Simulation summary

FeScF<sub>6</sub> in R-3 / r2SCAN+U / ab-plane effective electron mass: 26 m_e
TiP<sub>2</sub>O<sub>7</sub> in P2<sub>1</sub>/c / DFT-r2SCAN / effective mass of electrons along the crystallographic b axis: 4.2 m_e / effective mass of electrons along the crystallographic c axis: 5.4 m_e / m<sub>e</sub>* (⊥ bc): 9.8 m_e
C<sub>12</sub>H<sub>14</sub>AgF<sub>6</sub>N<sub>6</sub>P in C2/c / r2SCAN+rVV10 / effective mass of electrons along the crystallographic b axis: 1.8 m_e
La3SbO4Cl4 in Pmm2 / DFT-r2SCAN / electron effective mass m<sub>e</sub>* along the a direction: 0.97 m_e / effective mass of electrons along the crystallographic b axis: 1.2 m_e / effective mass of electrons along the crystallographic c axis: 4.0 m_e
SnSbBS<sub>4</sub> in P2<sub>1</sub> / r2SCAN+rVV10 / effective mass of electrons along the crystallographic b axis: 0.44 m_e / electron effective mass at 12° from c*: 0.45 m_e / electron effective mass at 12° from the a axis: 1.6 m_e
Ba<sub>2</sub>Hf<sub>3</sub>S<sub>8</sub> in C2/m / r2SCAN+rVV10 / effective mass of electrons along the crystallographic b axis: 0.46 m_e / electron mass 9° off the c-axis: 1.2 m_e / electron mass in a direction 9° away from the perpendicular to the b–c plane: 1.8 m_e
SrMg14MnO16 in Pmmm / r2SCAN+U / effective mass of electrons along the crystallographic b axis: 0.36 m_e / electron effective mass m<sub>e</sub>* along the a direction: 0.36 m_e / effective mass of electrons along the crystallographic c axis: 0.37 m_e
KCrUO<sub>6</sub> in P2<sub>1</sub>/c / r2SCAN+U / effective mass of electrons along the crystallographic b axis: 16 m_e
Na<sub>2</sub>MgScF<sub>7</sub> in Imma / DFT-r2SCAN / effective mass of electrons along the crystallographic b axis: 2.0 m_e / electron effective mass m<sub>e</sub>* along the a direction: 2.3 m_e / effective mass of electrons along the crystallographic c axis: 2.6 m_e
CuAuGa2S4 in I-4 / DFT-r2SCAN / ab-plane effective electron mass: 0.15 m_e / effective mass of electrons along the crystallographic c axis: 0.14 m_e
LiBa<sub>3</sub>OsO<sub>6</sub> in R-3c / DFT-r2SCAN / ab-plane effective electron mass: 6.2 m_e / effective mass of electrons along the crystallographic c axis: 6.4 m_e
BaCa<sub>2</sub>Bi<sub>2</sub> in P-3m1 / r2SCAN+rVV10 / ab-plane effective electron mass: 0.45 m_e / effective mass of electrons along the crystallographic c axis: 1.0 m_e